Calculated properties

BaFe2P2 in I4/mmm, tetragonal by PBEsol → cell volume 173.4 Å³, number of formula units Z 2
Ir2CoZn in I-4m2 by PET-OMat-S (machine-learned potential) → cell volume 106.2 Å³, number of atoms in the cell 8
Ba2Bi2O5 in P21/c, monoclinic by r2SCAN → cell volume 339.3 Å³, number of atoms in the cell 18, volume per atom 18.85 Å³
ordered Ga0.6Al0.4N in I-4m2, tetragonal by r2SCAN → cell volume 220.3 Å³, number of atoms in the cell 20, volume per atom 11.01 Å³
Sc2VPO8 in Amm2, orthorhombic by PBEsol → cell volume (24 atoms) 296.0 Å³, volume per atom 12.33 Å³
Sr2GdAu5S6 in C2/m, monoclinic by PBE+U → cell volume (Z = 2) 633.6 Å³
InAlGa2O6 in R3, rhombohedral by PET-MAD-S 1.6+D3(BJ) (machine-learned potential) → cell volume (hexagonal axes) 300.1 Å³, number of formula units Z 3
Ca4Cu3Al in Cm, monoclinic by r2SCAN → cell volume 399.8 Å³, number of atoms in the cell 16
ZnO in F-43m by r2SCAN → cell volume (8 atoms) 94.96 Å³
Ba2LaTaO6 in P4/mmm, tetragonal by MACE-MPA-0 (machine-learned potential) → cell volume (10 atoms) 170.7 Å³
LuAlO3 in R3m, rhombohedral by PBE → cell volume (hexagonal axes) 175.0 Å³, number of formula units Z 3
BaPt2Ni2As6 in C2/c, monoclinic by PBE → cell volume (44 atoms) 851.4 Å³
Y2Co3Al in R-3m by PBEsol → cell volume (hexagonal axes, Z = 3) 276.6 Å³
CsRbPt in P63/mmc by r²SCAN+rVV10 → cell volume (6 atoms) 204.6 Å³, volume per atom 34.10 Å³
Ca3Pt2Sn3 in P-62m, hexagonal by r2SCAN → cell volume 195.4 Å³, number of formula units Z 1, volume per atom 24.42 Å³
NbW2SeS4Cl in R3m by r²SCAN+rVV10 → cell volume (hexagonal axes) 511.6 Å³, number of formula units Z 3, volume per atom 18.95 Å³